According to PBEsol+SOC, Mg3NiMn2 (No. 123) (remark: another spin order may be lower) has a magnetic moment per formula unit of 6.40 μB.
At the r²SCAN level, Ga7BN8 (No. 8) shows a net magnetic moment of 0.00 μB per formula unit.